* Ti6Cr7 (R-3m): r²SCAN formation energy 0.14 eV/atom
* Cd(HF)(AsF6)2 (P21/c, No. 14), hydrogen self-interstitial (H_i), defect formation energy minimized over growth conditions: r²SCAN with HSE06 band edges formation energy with Fermi level at valence band top (charge +1) -3.60 eV, formation energy with Fermi level at valence band top (charge 0) 1.47 eV, formation energy with Fermi level at valence band top (charge -1) 5.96 eV
* AgAsS2 (Cc, No. 9): r²SCAN formation energy -0.15 eV/atom
* Hf2Ir (I4/mcm): r²SCAN mean interband ε2 from 800 to 2500 nm 44